Simulation summary

At the r2SCAN+rVV10 level, Cu19Sn16 (space group P1) shows a formation energy of 0.0 eV atom⁻¹.
At the r2SCAN+rVV10 level, C30H30Er2N2O16 (space group P-1) shows a 24 component of the elastic stiffness tensor in Voigt notation of 1.7 GPa, a 25 component of the elastic stiffness tensor in Voigt notation of 0.8 GPa, a 26 component of the elastic stiffness tensor in Voigt notation of 12.9 GPa, a 34 component of the elastic stiffness tensor in Voigt notation of -1.9 GPa, a 35 component of the elastic stiffness tensor in Voigt notation of 0.5 GPa and a 36 component of the elastic stiffness tensor in Voigt notation of -11.6 GPa.